Calculated properties

Within MACE-MPA-0 (machine-learned potential), Cu2PbTiO4 in I-4m2 is found to have a volume of the conventional unit cell of 211.5 Å³, a number of formula units Z of 2 and a volume per atom of 13.22 Å³.
Within r²SCAN+rVV10, Pb4LaAgSe6 in I4_1/amd is found to have a volume of the conventional unit cell (48 atoms) of 1348 Å³.
Within r²SCAN, parakeldyshite (Na2ZrSi2O7) in P-1 is found to have a volume of the conventional unit cell of 298.3 Å³ and a number of formula units Z of 2.
LiFeMn2O6 in R3 was studied in PBEsol, where its volume of the conventional unit cell (hexagonal axes) equals 274.5 Å³, its number of formula units Z equals 3 and its volume per atom equals 9.150 Å³.
Within Stillinger-Weber (force field), Cd3HgSTe2Se in Cm is found to have a volume of the conventional unit cell of 478.9 Å³ and a number of formula units Z of 2.
Within PBE+U, BaEuGe4P4 in P4_2mc is found to have a volume of the conventional unit cell (20 atoms) of 489.2 Å³ and a volume per atom of 24.46 Å³.
AlAs was studied in PBE+D4, where its volume of the conventional unit cell equals 182.1 Å³ and its number of atoms in the cell equals 8.
Within r²SCAN+U+rVV10, RbPbCoCl5 in C2/c is found to have a volume of the conventional unit cell of 994.6 Å³, a number of formula units Z of 4 and a volume per atom of 31.08 Å³.
La2YCuO6 in P2/m was studied in AM05, where its volume of the conventional unit cell (10 atoms) equals 140.1 Å³.
Within RPBE, skutterudite CeOs4P12 is found to have a volume of the conventional unit cell of 542.3 Å³ and a number of atoms in the cell of 34.
Within HSE06, YZnPO in R-3m is found to have a volume of the conventional unit cell (hexagonal axes) of 395.5 Å³ and a number of formula units Z of 6.
CuGeAs2 in I-42d was studied in r²SCAN, where its volume of the conventional unit cell (Z = 4) equals 340.0 Å³ and its volume per atom equals 21.25 Å³.
Within PET-OMAD-S (machine-learned potential), TiV2TaSi4 in Pmm2 (remark: doubtful: it relaxed to a cell whose proportions differ from the given one's by over 8%) is found to have a volume of the conventional unit cell (Z = 1) of 111.9 Å³ and a volume per atom of 13.99 Å³.
ordered PtS1.25Se0.75 in Pm was studied in GFN1-xTB (tight binding) (remark: doubtful: it relaxed to a cell whose proportions differ from the given one's by over 8%), where its volume of the conventional unit cell (12 atoms) equals 220.3 Å³ and its volume per atom equals 18.36 Å³.
MgZnPbMnO6 in R3 was studied in PET-OMat-S+D3(BJ) (machine-learned potential), where its volume of the conventional unit cell (hexagonal axes) equals 333.7 Å³ and its number of atoms in the cell equals 30.
Within PET-OMAD-S (machine-learned potential), W3Ni in Pm-3m is found to have a volume of the conventional unit cell of 57.66 Å³, a number of atoms in the cell of 4 and a volume per atom of 14.42 Å³.
Within r²SCAN, AgGa3As2Te2 in P-4m2 is found to have a volume of the conventional unit cell of 212.1 Å³ and a number of formula units Z of 1.
Within LDA, GaBSb2 in R3m is found to have a volume of the conventional unit cell (hexagonal axes, 12 atoms) of 269.1 Å³.
Within PBEsol, Zr6GeSb2 in P-6 is found to have a volume of the conventional unit cell (9 atoms) of 191.5 Å³.
ordered Rb0.5K1.5O in P-4m2 was studied in LDA, where its volume of the conventional unit cell (6 atoms) equals 122.5 Å³.
Within r²SCAN, Sr2Ru3Ga in R-3m is found to have a volume of the conventional unit cell (hexagonal axes) of 350.5 Å³ and a number of formula units Z of 3.
ZnSiAsP in Pmm2 was studied in r²SCAN, where its volume of the conventional unit cell (Z = 1) equals 80.36 Å³.
Within HSE03, Mn2CoSn in F-43m is found to have a volume of the conventional unit cell (Z = 4) of 244.5 Å³.
CoWO3F2 in Cmcm was studied in r²SCAN+U, where its volume of the conventional unit cell (28 atoms) equals 355.0 Å³.
WMoO6 in P4mm was studied in PBE, where its volume of the conventional unit cell equals 115.5 Å³, its number of formula units Z equals 1 and its volume per atom equals 14.44 Å³.
CaCu3 in R-3m was studied in r²SCAN+SOC, where its volume of the conventional unit cell (hexagonal axes, 12 atoms) equals 216.4 Å³.
SrCd2Sn2 in I4/mmm was studied in r²SCAN, where its volume of the conventional unit cell (Z = 2) equals 285.4 Å³.
Within r²SCAN+rVV10, herzenbergite (SnS) is found to have a volume of the conventional unit cell (Z = 4) of 196.5 Å³.
BiNbO4 in P2/c was studied in r²SCAN, where its volume of the conventional unit cell equals 158.8 Å³ and its number of formula units Z equals 2.
Within HSE06, La7LuTi8Sb8O48 in P312 is found to have a volume of the conventional unit cell (Z = 1) of 962.6 Å³.
Sr4PtBO3N in P4/nmm was studied in LDA, where its volume of the conventional unit cell equals 311.8 Å³ and its number of atoms in the cell equals 20.
Ti2NbCu in Fm-3m was studied in r²SCAN, where its volume of the conventional unit cell (16 atoms) equals 248.6 Å³.